DFT results

formula	symmetry	theory	result
FeRuRhSi	F-43m	r²SCAN	formation energy -0.52 eV/atom
Bi2MoO6(120) with a trigonal GeO2(10-10) overlayer	-	r2SCAN+rVV10 with HSE06 band edges	valence band offset ΔE_v (positive if lower in Bi2MoO6) -1.02 eV; conduction band offset ΔE_c (positive if lower in Bi2MoO6) 1.37 eV